Crystal & Space group & Method & Result \\
\hline
CuGaSnS$_{4}$ & No. 82 & r2SCAN+rVV10 & magnetization M 0.0 μB per atom \\
zinc-blende BeTe(110) on tetragonal Ba$_{2}$ZnN$_{2}$(001), fit 2 & - & r2SCAN+rVV10 & interface separation energy 0.421 J/m2; closest atomic contact across the interface 3.53 Å; interfacial dipole energy 1.50 eV \\
Ag$_{2}$CdMnBr$_{6}$ & No. 146 & r2SCAN+U+rVV10 shifted to the HSE06 gap & long-wavelength limit of the optical refractive index n$_{∞}$ 2.07; high-frequency relative permittivity 4.28; refractive index at 589 nm 2.14; optical anisotropy Δn in the long-wavelength limit 0.023; birefringence (λ = 589 nm) 0.024; Abbe no. 20 \\
Na2Hf2O5 & C2/m & DFT-r2SCAN & m$_{e}$* 0.53 m_0 \\